DFT results

Formula  Space group  Case  Theory  Work function [eV]
Hf2TaSi2  P4/mbm  (201) surface  r2SCAN meta-GGA  4.34
CGd5Ge3  P6_3/mcm, #193  (0001) surface plane  r2SCAN meta-GGA  2.56